Hf2Fe2Ir4CoNi3Ga4 (Fmm2, No. 42) was studied in DFT (PBEsol), where its unit cell volume (Z = 4) equals 857.7 Å³. B2 MgY was studied in r2SCAN meta-GGA, where its cell volume V equals 55.41 Å³ and its number of formula units Z equals 1. Within r2SCAN meta-GGA, Zn3Al5 (Cmmm, No. 65) is found to have a unit cell volume (Z = 2) of 248.6 Å³ and a volume per atom of 15.53 Å³. Within r²SCAN+rVV10, Cu2Fe2WS5 (P1, No. 1) is found to have a unit cell volume (50 atoms) of 885.0 Å³ and a volume per atom of 17.70 Å³. manganese(II) molybdate (Cmmm, No. 65) was studied in PET-OMat-S (machine-learned potential) (remark: doubtful: it relaxed to a cell whose proportions differ from the given one's by over 8%), where its cell volume (12 atoms) equals 133.5 Å³. Within DFT (PBEsol), Sr4IrAu (P4/mmm, No. 123) is found to have a cell volume (6 atoms) of 195.9 Å³. Within MS-B86bl, Al4Bi3Sb (I4mm, No. 107) (remark: doubtful: it relaxed to a cell whose proportions differ from the given one's by over 8%) is found to have a cell volume (Z = 2) of 480.2 Å³. TaNb2TiN4 (R3m, No. 160) was studied in PET-MAD-S 1.6 (machine-learned potential), where its unit cell volume (hexagonal axes) equals 252.4 Å³ and its number of atoms in the cell equals 24. Within r2SCAN meta-GGA, Ba2Ag3Ge5 (P4_2/mcm, No. 132) is found to have a volume of the conventional unit cell of 462.4 Å³, a number of formula units Z of 2 and a volume per atom of 23.12 Å³. Within MACE-MPA-0 (machine-learned potential), V3Mo3Si2 (R32) is found to have a cell volume V (hexagonal axes) of 333.6 Å³, a number of formula units Z of 3 and a volume per atom of 13.90 Å³. BaPdLiIn (R3m, No. 160) was studied in r²SCAN+SOC, where its conventional cell volume (hexagonal axes, Z = 3) equals 331.6 Å³ and its volume per atom equals 27.63 Å³. ordered Mg0.5Zn1.5CoSn (P3m1, No. 156) was studied in r2SCAN meta-GGA, where its unit cell volume equals 128.6 Å³ and its number of atoms in the cell equals 8. Within r2SCAN meta-GGA, yttrium dodecaboride (Fm-3m, No. 225) is found to have a unit cell volume (52 atoms) of 420.2 Å³. indium mononitride (P-6m2, No. 187) was studied in DFT (PBE), where its cell volume equals 27.16 Å³, its number of formula units Z equals 1 and its volume per atom equals 13.58 Å³. Within DFT (PBEsol), PbNbO3 (I4/m, No. 87) is found to have a unit cell volume (Z = 8) of 610.7 Å³ and a volume per atom of 15.27 Å³. LaCu3Al2 (P6/mmm, No. 191) was studied in r²SCAN+SOC, where its volume of the conventional unit cell (6 atoms) equals 100.8 Å³. LuCu5 (F-43m, No. 216) was studied in DFT (PBEsol), where its unit cell volume (Z = 4) equals 327.3 Å³. Within PET-OMAD-S+D3(BJ) (machine-learned potential), ordered TlAlS0.5Se1.5 (P3m1, No. 156) is found to have a unit cell volume (8 atoms) of 197.3 Å³. Within PET-OMAD-S (machine-learned potential), SnGe5Pb2 (Cmm2) is found to have a conventional cell volume of 456.8 Å³, a number of formula units Z of 2 and a volume per atom of 28.55 Å³. W2InGaO8 (Imm2) was studied in r²SCAN+rVV10, where its volume of the conventional unit cell equals 269.7 Å³, its number of formula units Z equals 2 and its volume per atom equals 11.24 Å³. Within PET-OMat-S (machine-learned potential), cubic perovskite YAlO3 (Pm-3m) is found to have a unit-cell volume of 51.18 Å³ and a number of atoms in the cell of 5. LaHfAs2 (R-3m, No. 166) was studied in r2SCAN meta-GGA, where its cell volume (hexagonal axes) equals 286.3 Å³ and its number of atoms in the cell equals 12. Within PET-MAD-S 1.6 (machine-learned potential), PtPdGeSi (Pmn21) is found to have a conventional cell volume of 124.9 Å³ and a number of atoms in the cell of 8. Within r²SCAN+rVV10, K4Pt (P4/mcc, No. 124) is found to have a cell volume of 489.0 Å³ and a number of formula units Z of 2.